At the DD-RSH-CAM level, Li on the Mg site (Li(Mg)) in MgAl₂O₄ spinel (remark: further charges may be stable) shows a zero-phonon line (ZPL) for electron capture at q = 0 of 6.65 eV, a relaxation energy E_rel (electron capture, initial charge 0) of 1.85 eV, a mean phonon energy Eph for capture of an electron by the 0 charge state of 77 meV, a lower bound to the Huang-Rhys S factor for electron capture at a centre in charge state 0 of 24.1, a classical electron capture barrier for charge state 0 of 3.10 eV and a vertical emission energy for radiative electron capture by the 0 state of 4.79 eV.